Calculated properties

trigonal SnCu₂STe₂ (P3m1, no. 156) by r2SCAN meta-GGA -> unit cell volume (6 atoms) 128.2 Å³
triclinic Sc₂SbAsO₈ (P1̄, no. 2) by r2SCAN meta-GGA -> unit cell volume (Z = 1) 133.7 Å³
monoclinic Ag₂Ba₃Sb₄ (C2/m, no. 12) by DFT (PBEsol) -> cell volume V 571.9 Å³, number of formula units Z 2
cubic BeMg₃S₄ (P4̄3m, no. 215) by r2SCAN meta-GGA -> unit-cell volume 163.2 Å³, number of atoms in the cell 8, volume per atom 20.40 Å³
orthorhombic AuNd₃O (Cmcm, no. 63) by r2SCAN meta-GGA -> unit-cell volume (Z = 4) 474.6 Å³
triclinic PaInAg₂I₈ (P1̄, no. 2) by r²SCAN+rVV10 -> unit cell volume (Z = 1) 480.8 Å³, volume per atom 40.07 Å³
Hf4IrZn3 (Pmmm) by HISS -> volume of the unit cell 141.6 Å³, number of atoms in the cell 8
cubic SnCd (Pm3̄m, no. 221) by r2SCAN meta-GGA -> unit cell volume 50.48 Å³, number of atoms in the cell 2
triclinic C₇H₁₆AgN₃O₄ (P1̄, no. 2) by r²SCAN+rVV10 -> unit cell volume 493.5 Å³, number of formula units Z 2
trigonal TaSiC₂ (P3m1, no. 156) by SCAN -> volume of the unit cell (Z = 1) 48.79 Å³, volume per atom 12.20 Å³
rhombohedral PdRuCo (R3̄m, no. 166) by r2SCAN meta-GGA -> unit cell volume (hexagonal axes) 238.7 Å³, number of formula units Z 6
Sn (P63/mmc) by DFT (PBEsol) -> cell volume 278.7 Å³, number of atoms in the cell 8